Calculated properties

Re2Mo2H3(0001) slab [P3m1, trigonal]
functional: r2SCAN
surface energy: 0.7 J/m2

LiGe3SbTe5 [R3m], (11-20) surface
functional: r2SCAN
surface energy: 0.3 J/m2

AcO(01-12) slab [P-3m1, trigonal]
functional: r2SCAN+rVV10
surface energy: 0.7 J/m2

Fe2Zr2GeSi(10-12) slab [P-6, hexagonal]
functional: r2SCAN
surface energy: 2.1 J/m2

LaRuSi2 [P21/m], (010) surface, 10.2 Å film
functional: r2SCAN
surface energy: 1.5 J/m2

Zn6HfSc5(010) slab [Cmmm, orthorhombic], t_film = 7.0 Å
functional: PBEsol
surface energy: 1.5 J/m2

AgKC2(110) slab [P4/mmm, tetragonal], t_film = 12.0 Å
functional: r2SCAN+rVV10
surface energy: 0.2 J/m2

U2PdGa3 [P63/mmc], (21-30) surface
functional: r2SCAN
surface energy: 1.4 J/m2

Al8Cu4Tb(101) slab [I4/mmm, tetragonal]
functional: r2SCAN
surface energy: 1.2 J/m2

Al3Cu2NiHfSc2(010) slab [Amm2, orthorhombic], t_film = 6.0 Å
functional: PBEsol
surface energy: 1.9 J/m2

V3Ti4(32-2) slab [P2_1/m, monoclinic]
functional: r2SCAN
surface energy: 2.0 J/m2

Hg2Sr3(201) slab [P4/mbm, tetragonal]
functional: r2SCAN
surface energy: 0.5 J/m2

WCS(10-10) slab [P6_3mc, hexagonal]
functional: r2SCAN
surface energy: 2.1 J/m2

A15 Cr(001) slab, t_film = 12.9 Å
functional: MACE-MPA-0 (machine-learned potential)
surface energy: 3.1 J/m2
experiment: Cr (bcc, Im-3m): mean surface energy 2.32 J/m² (value for 0 K)

cubic Ti2C(111) slab
functional: r2SCAN
surface energy: 2.5 J/m2

Ta7Hf9N24(11-20) slab [R3, rhombohedral]
functional: r2SCAN
surface energy: 1.7 J/m2